compound  space group  theory  Kurtz–Perry effective second-harmonic generation coefficient d_KP [pm/V]  d_max for E(2ω) ∥ E(ω) [pm/V]  nonlinear optical Miller delta δ_M [pm/V]
ZnP2  Pna2_1  DFT (r2SCAN)  28.2  47.7  0.056
Cu3PSe2S2  Pmn2_1  DFT (r2SCAN)  46.6  112  0.060
stephanite (Ag5SbS4)  -  DFT (r2SCAN)  21.7  33.4  0.047
HfZnCu2S4  I-42m  DFT (r2SCAN)  18.0  24.6  0.066